Calculated properties

Q: What does r2SCAN+rVV10 give for cubic TiRu(111)/hexagonal Na3P(0001) (remark: this method failed a lab check: work of separation)?
A: The interfacial work of separation is 1.76 J m⁻².

Q: What does r2SCAN+rVV10 give for trigonal CaO2H2(0001)/tetragonal ZrO2(101)?
A: The interfacial work of separation is 0.844 J m⁻², the shortest nearest-neighbour distance across the interface is 1.52 Å and the interface dipole potential is -2.85 eV.

Task: estimate the r2SCAN+rVV10 result for Im-3m Na(111) on Cmcm YGe3(001).
Answer: interfacial work of separation 1.10 J m⁻², shortest nearest-neighbour distance across the interface 2.76 Å and Φ(Na) − Φ(YGe3) -1.44 eV

Q: What does r2SCAN+rVV10 give for tetragonal TiAl(101)/orthorhombic AlInN2(010) [wurtzite (10-10)] (remark: this method failed a lab check: work of separation)?
A: The interfacial work of separation is 2.69 J m⁻².

Task: estimate the r2SCAN+rVV10 result for Zr(0001) on B-ended Mo2B(001) (CuAl2 structure) (remark: this method failed its lab check).
Answer: interfacial work of separation 4.65 J m⁻², metal–substrate work of adhesion Wa (not exceeding 2σ_metal) 3.90 J m⁻² and Young's contact angle 0 °

Q: What does r2SCAN+rVV10 give for Im-3m Ta(111) on P63/mmc Cd(0001)?
A: The interfacial work of separation is 2.83 J m⁻², the shortest nearest-neighbour distance across the interface is 2.87 Å and the Φ(Ta) − Φ(Cd) is -0.01 eV.

Q: What does r2SCAN+rVV10 give for cubic NaCl(110)/cubic ZnAl2O4(110), coincidence cell 2?
A: The interfacial work of separation is 0.697 J m⁻², the shortest nearest-neighbour distance across the interface is 2.18 Å and the interface dipole potential is -1.47 eV.

Q: What does r2SCAN+rVV10 give for α-Al(111)/orthorhombic HfSi2(021)?
A: The interfacial work of separation is 1.93 J m⁻², the shortest nearest-neighbour distance across the interface is 2.42 Å and the Φ(Al) − Φ(HfSi2) is -0.837 eV.

Task: estimate the r2SCAN+rVV10 result for Pm-3m K3AuO(110) on Pnnm FeP2(010).
Answer: interfacial work of separation 0.49 J m⁻², shortest nearest-neighbour distance across the interface 3.13 Å and interface dipole potential -3.41 eV

Task: estimate the r2SCAN+rVV10 result for cubic TiW(110) [bcc (110)]/orthorhombic BaZnF4(110) (remark: this method failed a lab check: work of separation).
Answer: interfacial work of separation 1.80 J m⁻²

Task: estimate the r2SCAN+rVV10 result for trigonal MgBe2N2(10-11)/tetragonal CuBSe2(110).
Answer: interfacial work of separation 0.376 J m⁻², shortest nearest-neighbour distance across the interface 2.86 Å and interface dipole potential 0.00270 eV

Q: What does r2SCAN+rVV10 give for hexagonal InN(10-10)/rhombohedral CaPdF6(01-12)?
A: The interfacial work of separation is 1.11 J m⁻², the shortest nearest-neighbour distance across the interface is 2.14 Å and the interface dipole potential is -1.11 eV.

Q: What does r2SCAN+rVV10 give for hexagonal Ti2AlC(0001)/hexagonal AlN(0001)A (remark: this method failed a lab check: work of separation)?
A: The interfacial work of separation is 4.61 J m⁻².

Q: What does r2SCAN+rVV10 give for CsCl-type TbZn(111)/trigonal Ag2BaS2(0001) (remark: this method failed a lab check: work of separation)?
A: The interfacial work of separation is 2.45 J m⁻².

Q: What does r2SCAN+rVV10 give for bcc Mo(100)/rhombohedral Ni3Se2(10-11)?
A: The interfacial work of separation is 3.09 J m⁻², the shortest nearest-neighbour distance across the interface is 2.39 Å and the Φ(Mo) − Φ(Ni3Se2) is -0.529 eV.

Q: What does r2SCAN+rVV10 give for cubic GeTe(110)/tetragonal BaTe2(101)?
A: The interfacial work of separation is 0.75 J m⁻², the shortest nearest-neighbour distance across the interface is 2.71 Å and the interface dipole potential is 0.41 eV.

Q: What does r2SCAN+rVV10 give for cubic Laves phase HfMo2(111)/hexagonal WN(0001)?
A: The interfacial work of separation is 6.29 J m⁻², the shortest nearest-neighbour distance across the interface is 2.58 Å and the Φ(HfMo2) − Φ(WN) is -0.291 eV.

Task: estimate the r2SCAN+rVV10 result for Fd-3m TiW(100) [bcc (100)] on Fm-3m YSe(100).
Answer: interfacial work of separation 1.69 J m⁻², shortest nearest-neighbour distance across the interface 2.59 Å and Φ(TiW) − Φ(YSe) 1.05 eV

Task: estimate the r2SCAN+rVV10 result for P63/mmc Re(0001) on P21/c MoO2(010).
Answer: interfacial work of separation 3.17 J m⁻², shortest nearest-neighbour distance across the interface 2.08 Å and Φ(Re) − Φ(MoO2) -1.13 eV

Task: estimate the r2SCAN+rVV10 result for hexagonal Sr(0001)/cubic ZrMo2(100).
Answer: interfacial work of separation 2.08 J m⁻², shortest nearest-neighbour distance across the interface 3.21 Å and Φ(Sr) − Φ(ZrMo2) -1.13 eV

Task: estimate the r2SCAN+rVV10 result for Fm-3m MgS(100) on Pnma Nd2S3(100).
Answer: interfacial work of separation 0.43 J m⁻², shortest nearest-neighbour distance across the interface 2.59 Å and interface dipole potential -0.23 eV

Q: What does r2SCAN+rVV10 give for tetragonal BaAu2O4(110)/rhombohedral InF3(0001)?
A: The interfacial work of separation is 0.98 J m⁻², the shortest nearest-neighbour distance across the interface is 1.99 Å and the interface dipole potential is 0.68 eV.

Q: What does r2SCAN+rVV10 give for Fm-3m Au(100) on I-43d Th3P4(100) (remark: this method failed a lab check: work of separation)?
A: The interfacial work of separation is 2.19 J m⁻².

Task: estimate the r2SCAN+rVV10 result for cubic PdCu3(100)/δ-Ni2Si(100).
Answer: interfacial work of separation 3.71 J m⁻², shortest nearest-neighbour distance across the interface 2.39 Å and Φ(PdCu3) − Φ(Ni2Si) 0.16 eV